Computed values

We ran r²SCAN on BaCu<sub>2</sub>F<sub>2</sub>S<sub>2</sub>Sr (P4mm, no. 99) (remark: without LO-TO splitting) and found that its highest zone-center phonon frequency is 311 cm-1.
When C<sub>4</sub>K<sub>3</sub>N<sub>4</sub>O<sub>2</sub>Tc (P-1, no. 2) is calculated with r²SCAN (remark: without LO-TO splitting), the highest zone-center phonon frequency is 2194 cm-1.
When Cd<sub>2</sub>Pb<sub>2</sub>S<sub>5</sub>Sn (R3m, no. 160) (constrained to the Mg<sub>2</sub>Pb<sub>2</sub>SnS<sub>5</sub> lattice) is calculated with GGA-PBEsol (remark: without LO-TO splitting), the highest zone-center phonon frequency is 260 cm-1.
When cotunnite-type PbBr2 (Pnma) (at 6 GPa) is calculated with GGA-PBEsol (remark: without LO-TO splitting), the highest zone-center phonon frequency is 162 cm-1.
When AuPdTi (I4mm, no. 107) is calculated with HSEsol (remark: without LO-TO splitting), the highest zone-center phonon frequency is 225 cm-1.
When Ga<sub>2</sub>InSb<sub>3</sub> (Cc, no. 9) is calculated with r²SCAN+rVV10 (remark: without LO-TO splitting), the highest zone-center phonon frequency is 220 cm-1.
When Hg<sub>4</sub>SSe<sub>2</sub>Te (P3m1, no. 156) is calculated with PET-OMat-S (machine-learned potential) (remark: without LO-TO splitting), the highest zone-center phonon frequency is 231 cm-1.
When Zn3FeCr8S16 (R3m) is calculated with r²SCAN (remark: without LO-TO splitting), the highest zone-center phonon frequency is 399 cm-1.